Simulation summary

tetragonal LiCuSc2S4 [I-42m, tetragonal]
functional: HSE06
density ρ: 2.730 g/cm3
mean distance to the closest neighbouring atom: 2.395 Å
a-axis length: 5.684 Å
c-axis lattice parameter: 10.87 Å
⟨dNN⟩ (S site, 4-fold coordination): 2.426 Å

edgarbaileyite (Hg6Si2O7), at 300 K
functional: r2SCAN
size of cubic forces relative to harmonic forces in per cent for classical thermal motion: 16
percentage of the inverse lifetime of heat-carrying phonons due to four-phonon collisions: 29
100 × κC/(κP + κC): 17

melt-quenched amorphous O-Al (40 at.% Al, balance O), point defect Na(i), mean over sites
functional: r2SCAN
remark: the same calculation in HSE06 failed its lab check; a learned potential made the glass
(0/+) defect level above the top of the valence band: 4.32 eV

tetragonal MnPdAu2 [P4/mmm, tetragonal]
functional: r2SCAN
mean net atomic charge of Mn from Bader analysis: 1.05 e
mean net atomic charge of Pd from Bader analysis: -0.19 e
mean net atomic charge of Au from Bader analysis: -0.43 e

cubic YMgAg2 [Fm-3m, cubic]
functional: r2SCAN
ΔEf: -0.29 eV/atom

orthorhombic Gd3GaO6 [Cmc2_1, orthorhombic]
functional: r²SCAN+U, at the ground state's structure
Ce(III) 5d level depth below EC (est.): -0.03 eV

Mg3Cu3S4Te2 [P3m1]
functional: MACE-MPA-0 (machine-learned potential)
lowest zone-centre optic mode frequency (negative when imaginary): 17.01 cm^-1

hexagonal RbAuTe [P6_3/mmc, hexagonal]
functional: r²SCAN+rVV10
ε′(633 nm): 6.1
absorptive part ε2 of the complex permittivity for 633 nm light: 3.4